Computed values

compound & space group & functional & remark & total magnetic moment [μB/formula unit] \\
\hline
tetragonal Ba3VO5 (barium vanadium oxide) & P4/ncc, #130 & r2SCAN meta-GGA & the magnetic order is undecided & 0.00 \\